amorphous Ti52Si30La18 oxide | r2SCAN with HSE06's shift (remark: a learned potential made the glass) | theoretical E<sub>g</sub> (Tauc): 4.326 eV | refractive index n at λ = 633 nm: 2.046